DFT results

With GGA-PBEsol, we obtain for MgZrIrAl (space group F-43m) a formation energy from the elements of -0.64 eV atom⁻¹.
Calculations on La2CoRhN (space group P4/mmm) with r²SCAN yield a reflectance at 450 nm of 49 %, a reflectance at 550 nm of 52 %, a reflectance at 633 nm of 55 % and a reflectance at 650 nm of 55 %.
Calculations on MnNpO4 (space group Cmmm) with r²SCAN+U yield a ħω_p of 1.45 eV, a Fermi velocity v_F (rms) of 2.57 ×10⁵ m/s, a resistivity–mean free path product (ρλ) of 63.4 ×10⁻¹⁶ Ω m², a smallest principal plasma frequency of 1.06 eV, a highest plasma frequency ω_p in any direction of 1.77 eV and an electrical resistivity times electron mean free path (ρ·λ) for transport along the best axis of 43.0 ×10⁻¹⁶ Ω m².
With r²SCAN, we obtain for LaFe6Sn6 (space group P6/mmm) a volume per atom of 18.3 Å3/atom.
Calculations on CrNiP (space group Pnma) (u: 6.4, j: 0.35, double counting: fixed, bands: pbesol, kelvin: 600) with PBEsol+DMFT at 600 K with U = 6.4 eV, J = 0.35 eV and a fixed double counting yield a magnetic-ion PDOS normalized to the total DOS at the poorer DMFT gap edge (0 when the gap is absent or determined by a wide band) of 0.00 %.
With r²SCAN+rVV10 with HSE06 band edges, we obtain for Sb on Se's site in Nb2Se9 (space group P-1) (site 2i at 0.08 0.84 0.17) (remark: further charges may be stable) a 0–0 transition energy for electron capture starting from charge state 0 of 0.83 eV, a reorganization energy for electron capture by the q = 0 defect of 0.29 eV, a mean phonon energy of the q → q − 1 electron-capture transition with q = 0 of 19 meV, a Huang–Rhys factor (lower bound) for electron capture in the 0 charge state of 15.4, a configuration-coordinate crossing-point barrier for electron capture by the 0 charge state of 0.26 eV and an emission peak energy for radiative electron capture in charge state 0 of 0.54 eV.
Calculations on ditin trioxide (space group R-3) with HSE yield a theoretical energy gap of 3.54 eV.
With r²SCAN+rVV10, we obtain for Ba2Au4GeSb3 (space group P-4m2) a nearest-neighbour bond length d(Au–Ge) of 2.73 angstrom, a nearest-neighbour bond length d(Au–Sb) of 2.73 angstrom and a nearest-neighbour bond length d(Ba–Au) of 3.62 angstrom.
Calculations on Ru2CrSi (space group P4/mmm) with r²SCAN + SOC yield a magnetocrystalline anisotropy constant of -0.39 MJ/m³ and an anisotropy energy E_ani of -0.12 meV per magnetic atom.
With r²SCAN, we obtain for Sr2Mg5Al5 (space group Pmmm) a G-modulus of 33.0 GPa, an elastic modulus of 79.6 GPa, a Poisson ratio (ν) of 0.21, a density ρ of 2.55 g/cc, a bulk modulus of 44.9 GPa and an A_U of 0.05.
With r²SCAN, we obtain for zinc diselenite (space group C2/c) an EFG tensor eigenvalue V_zz for Zn of -1.06 ×10²¹ V/m², an asymmetry parameter of the electric field gradient at Zn of 0.42, a modulus of the zinc nuclear quadrupole coupling e²Qq/h of 3.11 MHz, a highest nuclear quadrupole resonance frequency of zinc of 0.905 MHz, an EFG tensor eigenvalue V_zz for Se of -37.5 ×10²¹ V/m² and an asymmetry parameter of the electric field gradient at Se of 0.48.
Calculations on YAlO3 (space group Pmc21) with HSE yield a theoretical smallest direct gap of 6.10 eV and a theoretical electronic band gap E_g with SOC included of 6.08 eV.